{"formula": "L12 PdCu3", "sg": "Pm-3m", "xc": "HSE12s", "shear modulus (VRH average) [GPa]": 37.58, "Hill-averaged Young's modulus [GPa]": 102.8, "c11 [GPa]": 150.2, "c12 [GPa]": 119.5, "c44 [GPa]": 67.41, "νH": 0.368}